DFT results

| compound | symmetry | case | theory | remark | result |
|---|---|---|---|---|---|
| Ga<sub>4</sub>SnO<sub>7</sub> | Pmn2<sub>1</sub>, no. 31 | Nd at the Sn position | r2SCAN with HSE06 band edges | further charges may be stable | non-4f unpaired-electron count for net charge +1 0.00; non-4f unpaired-electron count for net charge 0 1 |
| Ca3CuAl3Si2 | P-62m | - | MACE-MPA-0 (machine-learned potential) | - | K0 63 GPa |
| SrCr2SnO6 | R3 | - | r2SCAN+U and HSE06 | signs depend on the cell's orientation | piezoelectric charge constant (d11) -3.2 pC/N; piezoelectric charge constant (d14) 0.2 pC/N; piezoelectric charge constant (d15) 2.3 pC/N; piezoelectric charge constant (d22) -0.8 pC/N; piezoelectric charge constant (d31) -1.1 pC/N; piezoelectric charge constant (d33) 7.2 pC/N |
| BaPt5Ge2 | Immm | - | r2SCAN meta-GGA | - | Ba 5d partial density of states at the Fermi level per eV per Ba atom 0.35; Pt 5d partial density of states at the Fermi level per eV per Pt atom 0.25; Ge 4s partial density of states at the Fermi level per eV per Ge atom 0.028; Ge 4p partial density of states at the Fermi level per eV per Ge atom 0.32 |